DFT results

Within r2SCAN, SrCuSn3 intermetallic [I4mm] is found to have a V_zz at the Sr nucleus of 0.52 ×10²¹ V/m², an electric field gradient asymmetry η at the strontium nucleus of 0.00, an unsigned quadrupole coupling constant (QCC) of Sr of 3.87 MHz, a highest zero-field quadrupole resonance frequency of the Sr nuclei of 0.644 MHz, a V_zz at the Cu nucleus of -1.14 ×10²¹ V/m² and an electric field gradient asymmetry η at the copper nucleus of 0.00.
K2CuPd3F12 [C2/m] was studied in r2SCAN+U, where its total magnetic moment per atom equals 0.00 μB per atom.
Within r2SCAN, Rb4LiAg3F12 (rubidium lithium silver fluoride) [Im-3m] is found to have a total magnetic moment per atom of 0.00 μB per atom.
a tetragonal TaO2(100)/cubic CdS(110) junction was studied in r2SCAN+rVV10, where its shortest interatomic distance across the interface equals 2.19 angstrom and its interface dipole barrier equals 0.12 eV.
Within r2SCAN, half-Heusler AlLiSi (at 600 K) is found to have a cutoff frequency for 50% of the phonon heat transport of 135 cm^-1 and a cutoff frequency for 90% of the phonon heat transport of 245 cm^-1.
Within r2SCAN+rVV10, Sb2P4O13 [C2/c] is found to have an energy above the ground-state hull of 0.0 meV/atom, an E_coh of 5.12 eV atom⁻¹, a calculated density of 3.71 g/cc and a formation energy E_f calculated with spin–orbit coupling (SOC) of -2.122 eV atom⁻¹.
PtHF6 [C2/m] was studied in HSE06, where its magnitude of the largest Pt magnetic moment within atomic spheres equals 0.40 Bohr magnetons and its magnitude of the largest F magnetic moment within atomic spheres equals 0.11 Bohr magnetons.
Within r2SCAN, lutetium hafnate [C2/m] is found to have a frequency of the highest polar LO mode of 948 cm^-1.
Within r2SCAN+U, Ca16SnV15O48 (calcium tin vanadium oxide) [P-1] (remark: the magnetic order is undecided) is found to have a maximum local moment m_max of 0.84 Bohr magnetons, a saturation magnetisation μ_0M_s of 0.20 T and a ferromagnetic stabilization energy relative to the lowest competing magnetic order of 0.0 meV per magnetic atom.
Within SG4, RhSeI [P21/m] (remark: doubtful) is found to have a harmonic mean of the directional hole effective masses of 0.500 m₀.
Ca2AlRhO6 (calcium aluminum rhodium oxide) [P21/c] was studied in r2SCAN, where its fractional change in magnetic moment per fractional change in volume equals 0.05 and its bulk modulus of elasticity equals 188 GPa.
Ho2Cu2In intermetallic [P4/mbm] was studied in r2SCAN, where its unsigned quadrupole coupling constant (QCC) of In equals 186 MHz and its highest zero-field quadrupole resonance frequency of the In nuclei equals 31.1 MHz.
Within LDA, the (100) surface of Ti2Bi [I4/mmm] (4.1 Å film) is found to have a theoretical VBM–CBM gap of 0.00 eV.
calcite-type indium borate [R-3c] was studied in r2SCAN, where its theoretical E_g^dir equals 4.04 eV.
Within PBEsol, SrNiAuZn2 intermetallic [Cmcm] is found to have a density of states N(E) averaged over approximately E_F ± 0.4 eV of 0.515 states/eV per atom, a G_VRH of 21.31 GPa, a VRH-averaged elastic modulus E of 58.73 GPa, a highest phonon frequency at q = 0 for the cell used in the calculation of 227.3 cm^-1, a Poisson's ratio (Hill) of 0.378 and an isotropic aggregate V_P of 3.608 km/s.
Within r2SCAN, Y2HfO5 [Cmcm] is found to have a calculated density of 5.84 g/cc, a ΔE vs. competing phases of 50 meV/atom and an E_coh of 7.43 eV atom⁻¹.